Computed values

DFT-r2SCAN predicts that SrCdAlF7 (P2_12_12, no. 18) has a magnetic moment per formula unit of 0.00 μB.
r2SCAN+rVV10 gives 1T'''-molybdenum(IV) sulfide (P31m, no. 157) a net magnetisation per formula unit of 0.00 μB.
DFT-r2SCAN gives FeGe2 (I4/mcm) a total spin moment of 0.00 μB/formula unit.
DFT-r2SCAN predicts that Ta2Co3Zn2 (R-3m) has a magnetic moment per formula unit of 0.00 μB.
DFT-r2SCAN gives Ti4GaC2 (R-3m) a total magnetic moment of 0.00 μB per formula unit.
DFT-PBE predicts that MnFe3 (P4/mmm, no. 123) (remark: other calculations of this phase find no net moment) has a total magnetization of 7.57 μB per formula unit.
DFT-r2SCAN gives Ga3AsS3 (R3m) a total spin moment per formula unit of 0.00 μB.
r2SCAN+rVV10 gives LiICl4 (P-1) a total magnetic moment per formula unit of 0.00 μB.
DFT-r2SCAN gives CsNi3Ag5 (P6/mmm, no. 191) (remark: the magnetic order is undecided) a net magnetic moment of 1.31 μB per formula unit.
SCAN gives calcium indium sulfide (Cccm, no. 66) a total spin moment per formula unit of 0.00 μB.
DFT-r2SCAN gives Lu2Sc2C3 (I2_13, no. 199) a total magnetic moment of 0.00 μB/formula unit.
BEEF-vdW gives MgCrGaO4 (Imma) (remark: not the ground state) a magnetic moment per formula unit of 3.00 μB.
DFT-PBEsol predicts that Mn2PCl (R3m, no. 160) has a net magnetic moment of 0.00 μB per formula unit.
r2SCAN+rVV10 gives MoZn4In7Sn4Sb15Br (P1, no. 1) (remark: the magnetic order is undecided) a magnetic moment of 3.00 μB per formula unit.
r2SCAN+rVV10 gives CuHg2AlTe4 (I-4, no. 82) a magnetic moment of 0.00 μB/formula unit.
DFT-r2SCAN gives Sc4SiB4S (P-6m2, no. 187) a total spin moment per formula unit of 0.00 μB.